According to r2SCAN+rVV10, Hf2Co2SnTe (P-4m2) has a total magnetic moment of 0.00 μB per formula unit.
According to GGA-PBE, Mn3S2Te (P3m1) (remark: not the ground state) has a total magnetic moment of 14.56 μB per formula unit.
At the BEEF-vdW level, Ta2VO6 (Cm) (remark: another spin order may be lower) shows a total magnetic moment of 2.96 μB per formula unit.
At the HSE06+D3(BJ) level, VHfNbS6 (R3) (remark: another spin order may be lower) shows a total magnetic moment of 2.00 μB per formula unit.
According to r2SCAN+rVV10, SrSmSbS4 (Pnma) (remark: 4f moments left out) has a total magnetic moment of 0.00 μB per formula unit.
According to GGA-PBE, half-Heusler YNiBi (F-43m) has a total magnetic moment of 0.00 μB per formula unit.
According to HSE, cubic PuAl3 (remark: not the ground state) has a total magnetic moment of 5.36 μB per formula unit.
According to r2SCAN+U+rVV10, rhombohedral ferric fluoride has a total magnetic moment of 0.00 μB per formula unit.
At the r²SCAN level, LaCo9Si4 (I4/mcm) shows a total magnetic moment of 10.15 μB per formula unit.
According to HISS, Rh2CoAl3 (P4/mmm) has a total magnetic moment of 0.90 μB per formula unit.
According to r2SCAN+rVV10, MgGeTeO6 (P-31c) has a total magnetic moment of 0.00 μB per formula unit.
At the GGA-PBEsol level, Ni8Si (I4/mmm) shows a total magnetic moment of 2.47 μB per formula unit.
According to r2SCAN+rVV10, trimagnesium diantimonide (Mg3Sb2) (P42/nmc) has a total magnetic moment of 0.00 μB per formula unit.
At the r2SCAN+D4 level, YTeCl (P21/m) shows a total magnetic moment of 0.00 μB per formula unit.
At the GGA-PBEsol level, NdPd2Ge2 (I4/mmm) (remark: another spin order may be lower) shows a total magnetic moment of 3.50 μB per formula unit.
According to r²SCAN, Pb3MgS4 (I-43m) has a total magnetic moment of 0.00 μB per formula unit.
At the r²SCAN level, CuAu-type copper indium disulfide shows a total magnetic moment of 0.00 μB per formula unit.
According to r2SCAN+rVV10, Zn2Al2PN5 (P1) has a total magnetic moment of 0.00 μB per formula unit.
According to r²SCAN, Tl2CuNbS4 (C2/c) has a total magnetic moment of 0.00 μB per formula unit.
At the GGA-PBEsol level, CrPt2 (I4/mmm) shows a total magnetic moment of 0.00 μB per formula unit.
At the r²SCAN level, UB6O12 (P-1) shows a total magnetic moment of 0.00 μB per formula unit.
At the r²SCAN level, SmCoB (P4/nmm) (remark: 4f moments left out) shows a total magnetic moment of 0.00 μB per formula unit.
According to r²SCAN, ZnSO4 (I-4) has a total magnetic moment of 0.00 μB per formula unit.
According to r²SCAN, BaCa2Ge4 (Immm) has a total magnetic moment of 0.00 μB per formula unit.